Na2BaMo2O8 (C2/c, monoclinic) / DFT-r2SCAN / unit-cell volume (52 atoms): 995.8 Å³
TaSi2 (tantalum disilicide) (Cmcm, orthorhombic) / DFT-PBEsol / unit-cell volume: 176.8 Å³ / number of formula units Z: 4 / volume per atom: 14.74 Å³
Cu3S8 (R-3) / r2SCAN+rVV10 / unit-cell volume (hexagonal axes): 562.0 Å³ / number of atoms in the cell: 33
PbZrNSb (P3m1, trigonal) / PET-OMat-S (machine-learned potential) / unit-cell volume (Z = 1): 97.69 Å³ / volume per atom: 24.42 Å³
YRu3B2 (P6/mmm, hexagonal) / DFT-r2SCAN / unit-cell volume: 78.42 Å³ / number of formula units Z: 1
sillimanite (Al2SiO5) (Pnma) / DFT-PBEsol / unit-cell volume (Z = 4): 334.9 Å³
FrPb2F5 (I4/mmm, tetragonal) / MS0 / unit-cell volume: 324.1 Å³ / number of formula units Z: 2 / volume per atom: 20.26 Å³
Ca2HgO2I2 (C2/m, monoclinic) / DFT (LDA) / unit-cell volume: 310.3 Å³ / number of atoms in the cell: 14
Rb2TaMnF6 (Fm-3m) / DFT-PBEsol / unit-cell volume: 624.6 Å³ / number of atoms in the cell: 40
CaFe2Si2 (I4/mmm, tetragonal) / DFT-PBE / unit-cell volume: 153.7 Å³ / number of atoms in the cell: 10
MoPt2-type VPt2 / DFT-PBEsol / unit-cell volume: 85.08 Å³ / number of formula units Z: 2 / volume per atom: 14.18 Å³
TeSe (P1, triclinic) / r2SCAN+rVV10 / unit-cell volume: 181.0 Å³ / number of formula units Z: 3 / volume per atom: 30.16 Å³